Compound  Symmetry  Theory  Result
tetragonal Mg6AgGa  I4/mmm, No. 139  r²SCAN  density of states at the Fermi energy 0.33 per eV per atom
tetragonal ScGa5Al  P4/mmm, No. 123  r²SCAN  absorption cross section per unit volume of a small sphere in water from 400 to 700 nm 12 μm²/μm³; absorption cross section per unit volume of a small sphere in water from 700 to 1350 nm 2.2 μm²/μm³